Simulation summary

1. sarcopside-type nickel(II) phosphate in No. 14: Boltzmann equation in the hybrid HSE06 coherence (tunnelling) conductivity normalised to total κL at room temperature (HSE06 + BTE) 5.00 %, HSE06 mean relative line width of the phonon modes at room temperature from the Peierls-Boltzmann equation 1.65 %
2. AsCa4OSb in No. 107: Boltzmann equation in the hybrid HSE06 coherence (tunnelling) conductivity normalised to total κL at room temperature (HSE06 + BTE) 4.54 %, anisotropy factor κ_lat(max)/κ_lat(min) at room temperature from the BTE with the HSE06 hybrid functional 1.52, lattice thermal conductivity along the least conductive direction at room temperature (BTE, HSE06) 2.59 W m⁻¹ K⁻¹, mean fractional phonon linewidth ⟨Γ/ω⟩ at room temperature from HSE06 2.0 %, average lattice thermal conductivity at room temperature from the Boltzmann transport equation (HSE06) 3.50 W m⁻¹ K⁻¹